Computed values

Task: estimate the r²SCAN+rVV10 result for I4/mmm Tb2O2Te(103) on a Pm-3m SrTiO3(110) substrate.
Answer: work of separation 1.49 J m-2, shortest film–substrate distance 2.01 Å and interfacial dipole energy -0.0215 eV

Q: What does r²SCAN+rVV10 give for Fm-3m NaH(100) on a Fd-3m Ge(111) substrate?
A: The work of separation is 0.875 J m-2, the shortest film–substrate distance is 1.61 Å and the interfacial dipole energy is -2.03 eV.